Simulation summary

Task: estimate the r²SCAN result for tetragonal NbCu₂Zn (space group P4/mmm, no. 123).
Answer: energy above hull 69 meV/atom, cohesive energy 3.95 eV/atom, states at Fermi level 0.60 per eV per atom, unenhanced Sommerfeld coefficient 5.68 mJ/(mol K²) and density 8.70 g/cm³

Q: What does r²SCAN give for hexagonal CaNb₆Sn₆ (space group P6/mmm, no. 191)?
A: The energy above hull is 0.0 meV/atom, the cohesive energy is 4.92 eV/atom, the states at Fermi level is 0.38 per eV per atom, the unenhanced Sommerfeld coefficient is 11.6 mJ/(mol K²), the density is 7.71 g/cm³ and the formation energy with spin-orbit coupling is -0.284 eV/atom.

Task: estimate the r²SCAN result for cubic SrLaMg₂ (space group Fm3̄m, no. 225).
Answer: energy above hull 51 meV/atom, cohesive energy 2.35 eV/atom, states at Fermi level 0.91 per eV per atom, unenhanced Sommerfeld coefficient 8.56 mJ/(mol K²) and density 3.36 g/cm³

Q: What does r2SCAN+rVV10 give for orthorhombic MgBi₃ (space group Imm2, no. 44)?
A: The energy above hull is 146 meV/atom, the cohesive energy is 2.35 eV/atom, the states at Fermi level is 0.63 per eV per atom, the unenhanced Sommerfeld coefficient is 5.96 mJ/(mol K²), the density is 9.00 g/cm³ and the formation energy with spin-orbit coupling is 0.023 eV/atom.

Q: What does r²SCAN give for monoclinic Ni₂Pd₈Al (space group C2/m, no. 12)?
A: The energy above hull is 39 meV/atom, the cohesive energy is 4.38 eV/atom, the states at Fermi level is 0.75 per eV per atom, the unenhanced Sommerfeld coefficient is 19.6 mJ/(mol K²) and the density is 10.62 g/cm³.

Task: estimate the r²SCAN result for monoclinic FeNi₄Zn (space group C2/m, no. 12).
Answer: energy above hull 96 meV/atom, cohesive energy 4.20 eV/atom, states at Fermi level 0.89 per eV per atom, unenhanced Sommerfeld coefficient 12.60 mJ/(mol K²) and density 8.88 g/cm³

Q: What does r²SCAN give for TiRh6Ge (space group P4/mmm)?
A: The energy above hull is 42 meV/atom, the cohesive energy is 5.63 eV/atom, the states at Fermi level is 0.55 per eV per atom, the unenhanced Sommerfeld coefficient is 10.32 mJ/(mol K²) and the density is 11.03 g/cm³.

Task: estimate the r²SCAN result for Mn6Co5Zn (space group Cmmm).
Answer: energy above hull 51 meV/atom, cohesive energy 3.84 eV/atom, states at Fermi level 0.57 per eV per atom, unenhanced Sommerfeld coefficient 16.2 mJ/(mol K²) and density 7.82 g/cm³

Q: What does r²SCAN give for HfNb2Co9 (space group R-3m)?
A: The energy above hull is 53 meV/atom, the cohesive energy is 5.22 eV/atom, the states at Fermi level is 1.10 per eV per atom, the unenhanced Sommerfeld coefficient is 31.1 mJ/(mol K²), the density is 9.68 g/cm³ and the formation energy with spin-orbit coupling is -0.076 eV/atom.

Task: estimate the r²SCAN result for tetragonal Sc₃AgN (space group I4/mcm, no. 140).
Answer: energy above hull 0.0 meV/atom, cohesive energy 4.97 eV/atom, states at Fermi level 0.80 per eV per atom, unenhanced Sommerfeld coefficient 9.40 mJ/(mol K²) and density 4.97 g/cm³

Q: What does r²SCAN give for tetragonal CuAuSn (space group I4/mmm, no. 139)?
A: The energy above hull is 24 meV/atom, the cohesive energy is 3.59 eV/atom, the states at Fermi level is 0.29 per eV per atom, the unenhanced Sommerfeld coefficient is 2.07 mJ/(mol K²), the density is 11.62 g/cm³ and the formation energy with spin-orbit coupling is -0.070 eV/atom.

Q: What does r²SCAN give for tetragonal LuRuAsO (space group P4/nmm, no. 129)?
A: The energy above hull is 17 meV/atom, the cohesive energy is 6.07 eV/atom, the states at Fermi level is 0.23 per eV per atom, the unenhanced Sommerfeld coefficient is 2.20 mJ/(mol K²) and the density is 9.70 g/cm³.